Simulation summary

According to DFT-r2SCAN, SrAg(CO3)2 in C2/c has an electron density of states mass of 3.6 m_e, an effective density of conduction states at 300 K of 1.7e+20 per cm³, a distance to the next conduction band of its spin of 3.82 eV, a hole mass of 2.9 m_e, a hole density of states mass of 4.7 m_e and an effective density of valence states at 300 K of 2.6e+20 per cm³. According to DFT-r2SCAN, ZrIr5 in Cmmm has a computed band gap of 0.0 eV. At the DFT-r2SCAN level, NbPd9Sn2 in P4/mmm shows a unscreened plasma energy of free electrons of 2.36 eV, a least unscreened plasma energy over polarisations of 1.90 eV, a plasmonic quality −ε1/ε2 at 633 nm of 0.04, a sunlight absorbed by an opaque piece of 37 %, a daylight through a 10 nm film of 14 % and a width of hyperbolic range of 0.00 eV. According to the RPA on formation and cohesion (on r²SCAN's orbitals), Sc5O7 in C2/m has a formation energy by the RPA of -3.66 eV per atom and a cohesive energy by the RPA of 6.73 eV per atom. According to PET-OMAD-S (machine-learned potential), Si substituting for As in rock-salt InAs in Fm-3m (1 in 16) has a substitution energy of 1.0 eV. According to r²SCAN+rVV10, AlPSe4 in P-42c has a field gradient Vzz (Al) of -0.92 ×10²¹ V/m², a field gradient's asymmetry (Al) of 0.05, a quadrupole coupling size (Al) of 3.25 MHz, a highest NQR line (Al) of 0.975 MHz, a field gradient Vzz (P) of 0.47 ×10²¹ V/m² and a field gradient's asymmetry (P) of 0.73. According to HSE06 with spin–orbit coupling, La5GaSe8 in I-4 has a undoped conductivity over relaxation time (a, 900 K) of 0.00024 ×10¹⁸ per Ω m s and a undoped conductivity over relaxation time (c, 900 K) of 9.6e-05 ×10¹⁸ per Ω m s. At the r²SCAN+rVV10 level, K2S2 in P63/mmc shows an electron density of states mass of 0.71 m_e, an effective density of conduction states at 300 K of 1.5e+19 per cm³, a distance to the next conduction band of 0.87 eV, a hole mass of 1.7 m_e, a hole density of states mass of 2.6 m_e and an effective density of valence states at 300 K of 1.1e+20 per cm³. At the DFT-r2SCAN level, Ag3V4S8 in Cm shows an energy of formation of -0.9 eV per atom. According to DFT-r2SCAN, BaErCuS3 in Cmcm has a rms displacement at 298 K (Ba, a) of 0.084 Å, a rms displacement at 298 K (Ba, b) of 0.096 Å, a rms displacement at 298 K (Ba, c) of 0.130 Å, a rms displacement at 298 K (Er, a) of 0.078 Å, a rms displacement at 298 K (Er, b) of 0.090 Å and a rms displacement at 298 K (Er, c) of 0.077 Å. According to r²SCAN+rVV10, Sn6Te5 in C2/m has an energy of formation of -0.1 eV per atom. According to DFT-r2SCAN, La6RhPt5 in C2/m has a colour CIELAB (L*) of 79, a colour CIELAB (a*) of 12, a colour CIELAB (b*) of 18 and a colour CIELAB (C*) of 21. According to r²SCAN+rVV10, C2/m TaSb2(10-1) on P63/mmc Ru(0001), fit 2 has a work of separation of 2.50 J/m², a shortest distance across of 2.49 Å and a contact potential of -0.350 eV. According to MS-B86bl, a cesium dopant on a radium site in rock-salt RaO (1 in 16) has a largest spin moment on one atom of 0.108 μB. At the DFT-r2SCAN level, DyNiGa2 in Cmcm shows a quadrupole coupling size (Ga) of 26.9 MHz and a highest NQR line (Ga) of 13.5 MHz. According to r²SCAN with spin–orbit coupling, Pb2CuCl6 in P21/c has a spin magnetisation of 0.05 T.